Calculated properties

formula; symmetry; case; theory; result
La2OSeF2; R-3m; H interstitial defect, in the growth that favours it most; r2SCAN with HSE06 band edges; "formation energy (charge +1, Fermi level at VBM) -0.65 eV; formation energy (charge -1, Fermi level at VBM) 3.05 eV"
PbTaNbO6; P-31c; -; r2SCAN meta-GGA; "conduction-band effective mass parallel to the ab plane 1.4 m0; conduction-band effective mass along c 1.0 m0"